compound, symmetry, case, functional, remark, "ΔE‡(H2O* dissociation, RPBE) [eV]", RPBE transition-state energy for H2O dissociation [eV], dissociative chemisorption energy of H2O with fragments on neighbouring sites at the RPBE level [eV]
Ba2Pt, "R-3m, rhombohedral", (0001) face, RPBE, "on (0001), O next to Ba, H to Ba and Pt", 0.28, -0.01, -1.45